{"formula": "Ti8Ta", "sg": "I4/mmm", "xc": "EAM (force field)", "bulk modulus B [GPa]": 102}